[DFT (r2SCAN)] Sr3BiAlO6 [P2_1/c]: highest phonon frequency = 772 cm-1, mean phonon frequency = 297 cm-1, Debye temperature of the mean phonon frequency = 570 K, widest phonon gap = 0 cm-1, zero point energy = 55.2 meV/atom, isochoric specific heat at 298 K = 0.379 J/(g K)
[DD-RSH-CAM] ZnN6 [C2]: computed band gap = 7.05 eV
[DFT (PBEsol)] EuP2O4I [P4/mmm]: magnetic moment = 0.79 μB/atom
[DFT (r2SCAN)] Mg2ZnAl [Amm2]: electrons per atom (filled shells, Zn 3d) = 10, band centre from the Fermi level (filled shells, Zn 3d) = -7.75 eV, electrons per atom (filled shells, Al 3p) = 3.4, band centre from the Fermi level (filled shells, Al 3p) = -3.06 eV
[r2SCAN+rVV10] Ra2MgCl6 [P2_1/c]: mean phonon frequency (Ra) = 56 cm-1, mean phonon frequency (Mg) = 270 cm-1, mean phonon frequency (Cl) = 157 cm-1
[DFT (r2SCAN)] LuPtP [P-6m2]: density = 12.22 g/cm³, energy above competing phases = -23 meV/atom, cohesive energy = 5.88 eV/atom, states at Fermi level = 0.32 per eV per atom
[GLLB-SC] KTlCd2F4Cl2 [I4mm], at 1 GPa: computed smallest direct gap = 5.120 eV
[r2SCAN+rVV10 with HSE06 band edges] I4/mmm Ca2ZnN2 (001) covered by P4/nmm LaOBr (001): valence offset (film less substrate) = -4.04 eV, conduction offset (film less substrate) = -0.61 eV